Calculated properties

r2SCAN+D4 gives cadmium incorporated on the zinc sublattice (Cd_{Zn}) (site 3 of 5) in Zn₇AgBa₂ in P4̄m2 (1 in 28) (remark: doubtful: it includes the strain energy of another functional's geometry) a substitution energy of -0.08 eV.